PBEsol predicts that Al5P2As2Sb (space group No. 119) has a cell volume V of 460.9 Å³ and a number of atoms in the cell of 20. mBEEF gives the Hf-Ti-Zn-Cu compound HfTiZnCu (space group No. 99) a cell volume V (4 atoms) of 63.51 Å³ and a volume per atom of 15.88 Å³. PBEsol gives Al3PAsSb (space group No. 156) a cell volume V of 143.8 Å³ and a number of atoms in the cell of 6. r2SCAN+U gives low-temperature 4H-strontium manganese trioxide a cell volume V (Z = 8) of 467.2 Å³. r2SCAN predicts that In3Al4As6Sb (space group No. 44) has a cell volume V of 728.2 Å³, a number of formula units Z of 2 and a volume per atom of 26.01 Å³. r2SCAN gives the Nb-Mo-Sn compound NbMoSn (space group No. 63) a cell volume V (12 atoms) of 217.2 Å³ and a volume per atom of 18.10 Å³. rev-vdW-DF2 predicts that the cadmium tin oxide CdSnO2 (space group No. 99) has a cell volume V (Z = 1) of 69.65 Å³ and a volume per atom of 17.41 Å³. r2SCAN predicts that the nickel vanadium oxide Ni2V4O9 (space group No. 9) has a cell volume V of 582.0 Å³, a number of atoms in the cell of 60 and a volume per atom of 9.700 Å³.